Simulation summary

CaYbC$_{2}$Br (space group P$\bar{1}$, triclinic) by r2SCAN -> product of resistivity and electron mean free path along the least favourable axis 157 ×10⁻¹⁶ Ω m²
MgZr$_{2}$Al (space group P4/mmm, tetragonal) by r2SCAN -> product of resistivity and electron mean free path along the least favourable axis 41.1 ×10⁻¹⁶ Ω m²
TiRuRhZn (space group P4mm, tetragonal) by r2SCAN -> product of resistivity and electron mean free path along the least favourable axis 12.3 ×10⁻¹⁶ Ω m²
Y$_{6}$Cu$_{5}$Ag (space group Cmmm, orthorhombic) by r2SCAN -> product of resistivity and electron mean free path along the least favourable axis 14.0 ×10⁻¹⁶ Ω m²
V$_{6}$WAl (space group Amm2, orthorhombic) by r2SCAN -> product of resistivity and electron mean free path along the least favourable axis 15.8 ×10⁻¹⁶ Ω m², spin polarization of the current 6 %
La$_{7}$Rh$_{2}$Ge$_{2}$ (space group Imm2, orthorhombic) by r2SCAN -> product of resistivity and electron mean free path along the least favourable axis 56.0 ×10⁻¹⁶ Ω m², spin polarization of the current 30 %
Ca$_{2}$Pt$_{4}$P$_{3}$ (space group I$\bar{4}$m2, tetragonal) by r2SCAN -> product of resistivity and electron mean free path along the least favourable axis 46.0 ×10⁻¹⁶ Ω m²
Nb$_{2}$V$_{3}$Ir (space group P6$_{3}$/mmc, hexagonal) by r2SCAN -> product of resistivity and electron mean free path along the least favourable axis 21.0 ×10⁻¹⁶ Ω m²
Y$_{6}$CoIr (space group Pmc2$_{1}$, orthorhombic) by r2SCAN -> product of resistivity and electron mean free path along the least favourable axis 44.7 ×10⁻¹⁶ Ω m²
La$_{2}$IrSn (space group P2$_{1}$/m, monoclinic) by r2SCAN -> product of resistivity and electron mean free path along the least favourable axis 37.7 ×10⁻¹⁶ Ω m²
BaCa$_{2}$Ga$_{2}$Ge$_{2}$ (space group Immm, orthorhombic) by r2SCAN -> product of resistivity and electron mean free path along the least favourable axis 198 ×10⁻¹⁶ Ω m²
Ca2CuAl2 (space group Immm) by r2SCAN -> product of resistivity and electron mean free path along the least favourable axis 34.1 ×10⁻¹⁶ Ω m²
TaNb2Se2S4 (space group P3m1) by r²SCAN+rVV10 -> product of resistivity and electron mean free path along the least favourable axis 89.7 ×10⁻¹⁶ Ω m², spin polarization of the current 24 %
TaFe$_{5}$Pt$_{6}$ (space group Cmmm, orthorhombic) by r2SCAN -> product of resistivity and electron mean free path along the least favourable axis 13.1 ×10⁻¹⁶ Ω m², spin polarization of the current 9 %
ZnMnInS4 (space group Imma) by r2SCAN -> product of resistivity and electron mean free path along the least favourable axis 88.0 ×10⁻¹⁶ Ω m², spin polarization of the current 100 %
La$_{2}$CuAl (space group Imm2, orthorhombic) by r2SCAN -> product of resistivity and electron mean free path along the least favourable axis 18.4 ×10⁻¹⁶ Ω m²